1. NaTh in Cmmm: r2SCAN+SOC conventional cell volume 134.3 Å³, number of atoms in the cell 4
2. ordered Rb₀.₅Na₀.₅InTe₂ in I422: r2SCAN+rVV10 volume of the unit cell 539.8 Å³, number of atoms in the cell 16
3. C₆H₉N₃Te₂ in P2₁: PET-MAD-S 1.6+D3(BJ) (machine-learned potential) cell volume (Z = 2) 486.0 Å³, volume per atom 12.15 Å³
4. Ga₅P₃As₂ in R3m: CHGNet 0.3.0 (machine-learned potential) conventional cell volume (hexagonal axes) 654.1 Å³, number of formula units Z 3
5. C₇H₉Cl₃GaN in P1̄: r2SCAN+rVV10 unit cell volume (Z = 2) 520.4 Å³
6. ScAlO₃ in R32: DFT (PBE) unit cell volume (hexagonal axes) 310.1 Å³, number of formula units Z 6, volume per atom 10.34 Å³
7. InGaAlN₃ in I2₁2₁2₁: MACE-MPA-0 (machine-learned potential) (remark: doubtful: a label or description may not fit the structure that was computed) cell volume 600.6 Å³, number of atoms in the cell 48
8. CuAu-ordered Ga2AsSb in P-4m2: PET-MAD-S 1.6+D3(BJ) (machine-learned potential) unit cell volume (4 atoms) 101.4 Å³